According to r²SCAN+rVV10, UHTe2 in R3m has a unit cell volume (hexagonal axes) of 295.6 Å³ and a number of formula units Z of 3.
According to r2SCAN, RaCdO2 in I4/mcm has a conventional cell volume of 305.1 Å³, a number of formula units Z of 4 and a volume per atom of 19.07 Å³.
According to r²SCAN+U, Na3Bi3V2O10 in Amm2 has a unit cell volume (36 atoms) of 594.4 Å³ and a volume per atom of 16.51 Å³.
At the HSE03 level, Cr2Ta2C3 in C2/m shows a cell volume V (Z = 2) of 149.4 Å³.
At the r²SCAN+U level, Tl2VO3 in P2_1/m shows a unit cell volume (Z = 2) of 233.9 Å³ and a volume per atom of 19.49 Å³.
At the MACE-MPA-0 (machine-learned potential) level, Mo3Al5 in P4/mmm shows a unit-cell volume (Z = 1) of 120.8 Å³.
According to r²SCAN+rVV10, ZnAu3GaSe4 in P4/nmm has a unit cell volume of 421.4 Å³ and a number of formula units Z of 2.
According to PET-OMAD-S (machine-learned potential), Li3Zn in Fm-3m has a volume of the conventional unit cell of 253.5 Å³ and a number of atoms in the cell of 16.
According to SevenNet-l3i5 (machine-learned potential), WMo5 in Cmmm has a conventional cell volume (Z = 2) of 191.8 Å³.
At the rigid-ion Morse (force field) level, ordered Sr0.6Ca0.4O in C2/m shows a unit cell volume of 311.3 Å³ and a number of atoms in the cell of 20.
According to rigid-ion Morse (force field), ZrGeO4 in P-4m2 has a unit-cell volume (6 atoms) of 65.36 Å³.
At the r²SCAN+rVV10 level, CaNi4O6 in Cmcm shows a unit-cell volume of 423.7 Å³, a number of formula units Z of 4 and a volume per atom of 9.630 Å³.